Simulation summary

| crystal | symmetry | functional | net moment [μB/formula unit] |
|---|---|---|---|
| tetragonal Y3MgH5 | P4/nmm | PBE | 0.00 |